Q: What does GGA-PBEsol give for B$_2$PAs (P$\bar{4}$m2) (uniaxial strain ∥ [100]: -3.6%)?
A: The cell volume per atom is 12.2 A^3/atom.

Q: What does r2SCAN+rVV10 give for ordered Ga$_{0.2}$Al$_{0.8}$Sb (Imm2)?
A: The closest Ga–Sb contact distance is 2.65 Å and the closest Al–Sb contact distance is 2.66 Å.

Q: What does r2SCAN+rVV10 give for Cu$_2$CdGeTe$_3$S (Cm)?
A: The Cu phonon band center is 122 1/cm, the Cd phonon band center is 95 1/cm, the Ge phonon band center is 180 1/cm, the Te phonon band center is 116 1/cm and the S phonon band center is 257 1/cm.

Q: What does r2SCAN with HSE06 band edges give for the point defect Mg$_{Y}$ in YCuS$_2$ (Pnma) (defect formation energy minimized over growth conditions) (remark: further charges may be stable)?
A: The defect formation energy at mid-gap is 0.10 eV.